Q: What does r2SCAN+rVV10 give for monoclinic TiGe$_{2}$F$_{8}$ in P2$_{1}$/c?
A: The unit cell volume (Z = 2) is 293.7 Å³.

Task: estimate the HSE06 result for In2GaAlSe4 in C2.
Answer: unit cell volume 457.8 Å³ and number of atoms in the cell 16

Q: What does LDA give for cesium hexachloroplatinate (Cs2PtCl6) in Fm-3m, cubic?
A: The unit cell volume (36 atoms) is 960.1 Å³ and the volume per atom is 26.67 Å³.

Q: What does r2SCAN+rVV10 give for tetragonal Co$_{2}$Pd in I4/mmm?
A: The cell volume is 73.42 Å³ and the number of formula units Z is 2.

Task: estimate the r2SCAN+rVV10 result for tetragonal Cs$_{3}$YRu$_{4}$Si$_{2}$P$_{2}$ in P4/mmm.
Answer: unit-cell volume (12 atoms) 365.8 Å³

Task: estimate the HSE06 result for Cs3AuI2 in I4/mmm.
Answer: unit cell volume 690.1 Å³ and number of formula units Z 2

Q: What does PBEsol give for orthorhombic Hg$_{3}$BeSe$_{2}$Te$_{2}$ in Pmm2?
A: The volume of the conventional unit cell is 224.4 Å³ and the number of atoms in the cell is 8.

Task: estimate the r2SCAN+rVV10 result for rhombohedral Pb$_{4}$Ta$_{2}$TeSe$_{3}$ in R3m.
Answer: unit cell volume (hexagonal axes, 30 atoms) 784.8 Å³ and volume per atom 26.16 Å³